Calculated properties

crystal, space group, method, remark, result
CoRuY4, "I422, #97", r2SCAN+rVV10, -, density of states within about 0.4 eV of the Fermi level 0.966 states/eV per atom
amorphous In52Sn34Al14 oxide, -, r2SCAN+rVV10, a learned potential made the glass, density 6.280 g/cm³; Young's modulus 111.788 GPa; mean coordination of the cations 5.518; mean bond length 2.086 Å; formation energy -1.947 eV/atom